{"formula": "Tm2ZnS4", "sg": "Pnma", "case": "(001) surface, ending in Zn over half a plane of S, S and 4 Tm, from the bulk band edges", "xc": "HSE06 hybrid DFT", "remark": "4f levels left out", "surface EA [eV]": 3.30}